r2SCAN+rVV10 gives CsGa3Te8Cl12 [No. 1] a cell volume of 799.7 Å³ and a number of formula units Z of 1.
DFT-LDA predicts that Sn2SiGe3 [Cm] has a volume of the conventional unit cell of 297.8 Å³ and a number of atoms in the cell of 12.
DFT (r2SCAN) gives CaRuP [P4/nmm] a volume of the unit cell (Z = 2) of 110.8 Å³ and a volume per atom of 18.46 Å³.
DFT (r2SCAN) gives CeSbN [No. 129] a cell volume V of 131.5 Å³ and a number of atoms in the cell of 6.